Computed values

formula	symmetry	case	method	frequency ω at which the normalized cumulative κL of 100 nm grains reaches 50% [cm^-1]	frequency ω at which the normalized cumulative κL of 100 nm grains reaches 90% [cm^-1]
Sc2Se2S	C2/m	at 300 K	r2SCAN	68	177
MnCo3Se4	P-43m	at 600 K	r2SCAN	49	124